First-principles data

[r²SCAN+rVV10] MgGa2SnAs4 (space group I-42m, no. 121): m_h (∥ ab) = 0.44 m_0, hole effective mass along the c axis = 0.46 m_0
[r2SCAN] Mg2Pb5S5Se2 (space group Cm): average electron effective mass = 0.27 m_0
[r2SCAN] YHf3Pd12 (space group P4/mmm, no. 123): PDOS(E_F) of yttrium 4d orbitals per eV per atom of Y = 0.10, PDOS(E_F) of hafnium 5d orbitals per eV per atom of Hf = 0.13, PDOS(E_F) of palladium 4d orbitals per eV per atom of Pd = 0.017
[r²SCAN+rVV10] Ca6Se5S (space group C2/m, no. 12): elastic constant C11 = 104 GPa, elastic constant C12 = 27.3 GPa, elastic constant C13 = 34.7 GPa, elastic constant C22 = 104 GPa, elastic constant C23 = 34.7 GPa, elastic constant C33 = 96.2 GPa
[r2SCAN] NaTl-type LiCd (space group Fd-3m, no. 227): shear modulus = 17.9 GPa, Young's modulus = 46.7 GPa, Poisson's ratio ν = 0.30, D_calc = 5.34 g/cc, bulk modulus B = 39.5 GPa, universal elastic anisotropy index = 4.6
[r2SCAN] Pd6Ag5As (space group Immm, no. 71): avg. Bader vol. (Pd) = 16.3 Å³, avg. Bader vol. (Ag) = 16.0 Å³, avg. Bader vol. (As) = 13.9 Å³
[rev-vdW-DF2] Ti2I5Br (space group Amm2, no. 38), +3% biaxial strain parallel to (001): average volume per atom = 35.4 Å³/atom
[r²SCAN+rVV10] C15H22O2 (space group C2, no. 5): average electron effective mass = 10.00 m_0
[r²SCAN with HSE06 band edges] Y3GaS6 (space group Cmc21, no. 36), V_{S}, at (0.16, 0.03, 0.29) on the 8b Wyckoff position (remark: further charges may be stable): E_ZPL (hole capture, initial charge +1) = 2.45 eV, relaxation energy for hole capture in charge state +1 = 0.66 eV, avg. phonon energy (h⁺ capture at q = +1) = 23 meV, lower-bound Huang-Rhys factor for capture of a hole by the defect with charge +1 = 28.8, classical NMP hole-capture barrier (initial charge state +1) = 1.19 eV, emission maximum assuming radiative hole capture by a center of charge +1 = 1.78 eV
[PET-OMAD-S (machine-learned potential)] CaMg2Se3 (space group Immm): average volume per atom = 21.9 Å³/atom
[r2SCAN] melt-quenched amorphous SiAlOxNy (Si:Al = 66:34, O:N = 36:64) (remark: a learned potential made the glass): static k value = 8.352
[r²SCAN+U] Ba3NiO4 (space group R-3, no. 148): heat of formation = -2.40 eV per atom
[r²SCAN+U] TiSb3(PO4)6 (space group R3, no. 146): magnetic moment per atom = 0.00 Bohr magnetons per atom
[r2SCAN] Ti2VIr (space group Ama2, no. 40), (111)-oriented surface, terminated by 2 Ti over 2 Ir: work function Φ = 3.63 eV
[r2SCAN] ZnAl2Se4 (space group P-42m, no. 111): K/μ = 1.71, longitudinal elastic wave velocity (v_l) = 4.55 km s⁻¹, transverse elastic wave velocity v_t = 2.61 km s⁻¹, Debye velocity = 2.90 km s⁻¹, Debye temperature = 299 K, minimum lattice thermal conductivity = 0.65 W/mK
[Boltzmann equation in PET-MAD, on a structure that the potential relaxed and DFT didn't] CuInS2 (space group P3m1, no. 156), temperature: 300: average fractional linewidth Γ/ω at T = 300 K from the phonon BTE with an ML potential = 22.65 %